First-principles data

Formula & Symmetry & Method & ΔE_f [eV per atom] \\
\hline
La1 O6 Ra2 Ru1 & Fm-3m & r2SCAN meta-GGA & -2.61 \\
wurtz-kesterite Li2ZnSnS4 & - & r2SCAN+rVV10 & -1.05 \\